First-principles data

r2SCAN predicts that V6N (P-31m) (constrained to the Mn6N lattice) has a lowest zone-center optical phonon frequency (negative if imaginary) of -193.0 1/cm.
PBEsol predicts that Ti6IrBi (Pm-3) has a lowest zone-center optical phonon frequency (negative if imaginary) of 95.76 1/cm.
r2SCAN predicts that Cd2Pb3S2Te3 (R3m) (on the lattice of Cd2Hg3S2Te3) has a lowest zone-center optical phonon frequency (negative if imaginary) of -30.17 1/cm.
r2SCAN gives Pd3Si2 (R-3m) (-1.2% biaxial strain in the (0001) plane) a lowest zone-center optical phonon frequency (negative if imaginary) of 59.47 1/cm.
SevenNet-l3i5+D3(BJ) (machine-learned potential) gives BaGeAs2O8 (C2/m) a lowest zone-center optical phonon frequency (negative if imaginary) of 61.52 1/cm.
r2SCAN gives Mg2STe (R3m) a lowest zone-center optical phonon frequency (negative if imaginary) of 31.44 1/cm, an orientationally averaged electronic relative permittivity εr,∞ of 4.495, a n_avg (long-wavelength limit, mean over directions) of 2.120 and an optical anisotropy Δn (ne − no) of -0.021.
PET-OMAD-S (machine-learned potential) predicts that Zn2HgAsI3 (Pm) (+2.4% (010) biaxial strain, out-of-plane dimension fixed) has a lowest zone-center optical phonon frequency (negative if imaginary) of 23.52 1/cm.
r2SCAN predicts that HfV4 (C2/m) (remark: doubtful: it relaxed to a cell whose proportions differ from the given one's by over 8%) has a lowest zone-center optical phonon frequency (negative if imaginary) of 33.37 1/cm.
r2SCAN predicts that Cs2Cd2SPo2 (C2/m) has a lowest zone-center optical phonon frequency (negative if imaginary) of 33.51 1/cm.
HSE12+SOC predicts that CaRuSi2 (P4/mmm) has a lowest zone-center optical phonon frequency (negative if imaginary) of 92.51 1/cm.
PBEsol gives LiAu2ZnAl (P3m1) a lowest zone-center optical phonon frequency (negative if imaginary) of 71.47 1/cm, a phonon contribution to the basal-plane electrical resistivity at 300 K of 10.84 uOhm cm, a c-axis electron-phonon resistivity at 300 K of 8.150 uOhm cm, an electron-phonon coupling constant λ of 0.454 and a conduction-electron mean free path at 300 K of 11.39 nm.
PBEsol gives Sr3Al2O6 (I4/mmm) (under biaxial strain of +1.6% in the (001) plane) a lowest zone-center optical phonon frequency (negative if imaginary) of 96.79 1/cm, a direction-averaged lattice contribution to the thermal conductivity at 300 K of 6.687 W m⁻¹ K⁻¹, a lattice thermal conductivity κ⊥ (normal to c) at 300 K of 7.327 W m⁻¹ K⁻¹, a κph ∥ c at 300 K of 5.407 W m⁻¹ K⁻¹ and an orientation-averaged phonon thermal conductivity at 300 K for isotopically pure material of 6.702 W m⁻¹ K⁻¹.